DFT results

HSE06+D3 predicts that Bi3InS6 (R3m) has a calculated smallest direct gap of 1.27 eV, a density of 6.51 g/cm3 and an energy relative to competing phases of 52 meV/atom.
HSE06 predicts that Zr2TaVNb12 (Imm2) has a calculated E_gap of 0.00 eV.
r2SCAN predicts that Cs4Sr3F10 (I4/mmm) has an atomic volume of 22.6 Å³ per atom.
r2SCAN+rVV10 gives C7H5ClO2Os (P2_1/c) a hull distance of 252 meV/atom, a cohesive energy of 5.33 eV/atom, a density of 2.94 g/cm3 and a heat of formation with spin-orbit effects included of -0.252 eV/atom.
r2SCAN+rVV10 gives tetragonal SnF4(001)/rock-salt LiF(100) a work of separation of 0.213 J/m², a minimum interfacial distance of 2.19 Å and a dipole potential step across the interface of -0.184 eV.
r2SCAN + SOC predicts that ErAgPb (P-62m) (remark: The undoped crystal's own electrons and holes change the coefficient by 10 μV/K or more up to 10²⁰ per cm³ at 300 K, up to 10²¹ at 600 K and up to 10²¹ at 900 K, and the second set's often at heavier doping and lower temperature too. Those values, of which some even have their sign reversed, hang on the overlap, and on giving electrons and holes the same relaxation time. r2SCAN can close a real gap. In the DFT code and without spin-orbit coupling, HSE06 gives these bands no gap) has an intrinsic thermopower at 300 K with a scattering rate proportional to the density of states of -8 uV/K, an intrinsic thermopower at 600 K with a scattering rate proportional to the density of states of -14 uV/K and an intrinsic thermopower at 900 K with a scattering rate proportional to the density of states of -12 uV/K.
r2SCAN gives CrGa2Sb2 (Ibam) a single-crystal elastic constant C11 of 166 GPa, a single-crystal elastic constant C12 of 40.8 GPa, a single-crystal elastic constant C13 of 24.5 GPa, a single-crystal elastic constant C22 of 165 GPa, a single-crystal elastic constant C23 of 23.5 GPa and a single-crystal elastic constant C33 of 180 GPa.
r2SCAN predicts that ordered Sc3In0.75Ga0.25 (P4/mmm) has a (ρλ)_max (worst transport axis) of 29.1 ×10⁻¹⁶ Ω m² and a spin polarization P of the electric current of 35 %.
r2SCAN predicts that CsTaW2N6 (I4_1/amd) has a net magnetic moment μ of 0.00 μ_B/atom.
r2SCAN gives Y5RuGe2 (Pnma) an Y-4d N(EF) per eV per Y atom of 0.63, a Ru-4d N(EF) per eV per Ru atom of 0.20, a Ge-4s N(EF) per eV per Ge atom of 0.011 and a Ge-4p N(EF) per eV per Ge atom of 0.16.
r2SCAN gives ordered Ga0.25Al0.75N (Pm) (at 300 K) a cubic anharmonicity of the forces at classical thermal amplitudes as a percentage of the harmonic term of 13, a four-phonon scattering as a percentage of all scattering of heat-carrying phonons of 2 and a coherence contribution to lattice thermal conductivity in percent of 0.00.
r2SCAN+rVV10 predicts that CsGdMgS3 (Cmcm) has a calculated smallest direct gap of 3.24 eV.